Computed values

MgCu₂Sr₂O₂Se₂ (space group No. 139)
functional: DFT (PBEsol)
unit cell volume: 294.5 Å³
number of atoms in the cell: 18

Ti2MoP2 (space group P4/mbm)
functional: DFT-LDA
volume of the conventional unit cell (Z = 2): 135.7 Å³
volume per atom: 13.57 Å³

CdMg₂Se₃ (space group No. 9)
functional: DFT-LDA
cell volume (Z = 4): 627.9 Å³

GaCu₂Hf₂ (space group No. 127)
functional: r2SCAN meta-GGA
unit cell volume: 163.9 Å³
number of atoms in the cell: 10
volume per atom: 16.39 Å³

RbSiAsS₄ (space group No. 11)
functional: r²SCAN+rVV10
volume of the unit cell: 359.9 Å³
number of formula units Z: 2

Ca2NiTiO5 (space group P21/m)
functional: r²SCAN+rVV10
cell volume V (Z = 2): 207.5 Å³
volume per atom: 11.53 Å³

Rh₂NbMg (space group No. 123)
functional: PET-OMat-S (machine-learned potential)
unit-cell volume: 63.44 Å³
number of atoms in the cell: 4

MgZnO2 (space group R-3m)
functional: DFT-LDA
volume of the conventional unit cell (hexagonal axes): 110.6 Å³
number of formula units Z: 3
volume per atom: 9.218 Å³

TlLiRbAsO₄ (space group No. 36)
functional: r²SCAN+rVV10
cell volume (Z = 4): 523.5 Å³

Sb₃AgSn (space group No. 8)
functional: DFT (PBEsol)
unit cell volume: 243.4 Å³
number of formula units Z: 2

ordered Sn₀.₅Si₀.₅O₂ (space group No. 88)
functional: DFT (PBE)
cell volume V (24 atoms): 243.3 Å³

AuS₂I (space group No. 20)
functional: PET-OMat-S+D3(BJ) (machine-learned potential)
unit-cell volume (16 atoms): 449.8 Å³
volume per atom: 28.11 Å³

HfMoAs4 (space group Cm)
functional: r²SCAN+rVV10
cell volume V: 217.9 Å³
number of formula units Z: 2
volume per atom: 18.16 Å³

Ga2TeS (space group Ima2)
functional: DFT (PBE)
unit cell volume (16 atoms): 423.1 Å³

CsCl-type HgLa
functional: revPBE
unit cell volume (2 atoms): 59.62 Å³

FeF₄ (space group No. 2)
functional: DFT (PBE)
unit-cell volume: 349.4 Å³
number of formula units Z: 4

Cd₆S₅Se (space group No. 157)
functional: DFT (PBEsol)
unit-cell volume (12 atoms): 302.9 Å³
volume per atom: 25.24 Å³

Pt₃S₂ (space group No. 164)
functional: r²SCAN+rVV10
unit-cell volume: 91.40 Å³
number of atoms in the cell: 5

MoAl5 (space group P6322)
functional: r2SCAN meta-GGA
unit cell volume: 181.6 Å³
number of formula units Z: 2

KScHf2O6 (space group Amm2)
functional: revTPSS
volume of the unit cell: 275.3 Å³
number of atoms in the cell: 20

PtRh (space group No. 166)
functional: r2SCAN meta-GGA
cell volume (hexagonal axes): 87.06 Å³
number of atoms in the cell: 6

chalcopyrite MgGeP₂
functional: DFT (PBE)
conventional cell volume: 360.6 Å³
number of formula units Z: 4

Ni₆Rh₃V₂Ta (space group No. 12)
functional: r2SCAN meta-GGA
unit-cell volume (24 atoms): 292.0 Å³

Be₂ZnSe₃ (space group No. 44)
functional: r2SCAN meta-GGA
unit cell volume (12 atoms): 226.8 Å³
volume per atom: 18.90 Å³

Ni₆TiSb (space group No. 123)
functional: DFT (PBEsol)
unit cell volume (Z = 1): 94.82 Å³

Rb2SnI6 (space group P21/c)
functional: DFT (PBEsol)
unit-cell volume (Z = 2): 742.0 Å³

Cu
functional: r²SCAN0
cell volume: 46.52 Å³
number of atoms in the cell: 4

Hf6InGaN (space group P3m1)
functional: r²SCAN+D3(BJ)
cell volume V (9 atoms): 167.4 Å³

TiMoTaC3 (space group P3m1)
functional: MACE-MPA-0 (machine-learned potential)
cell volume: 63.56 Å³
number of atoms in the cell: 6

ZnEu₂O₃ (space group No. 15)
functional: PBE+U
unit-cell volume: 751.7 Å³
number of atoms in the cell: 48

Cu₆Y₂B (space group No. 225)
functional: r²SCAN+rVV10
volume of the unit cell: 526.8 Å³
number of formula units Z: 4
volume per atom: 14.63 Å³

MnFe7 (space group Im-3m)
functional: DFT (PBEsol)
cell volume: 172.6 Å³
number of atoms in the cell: 16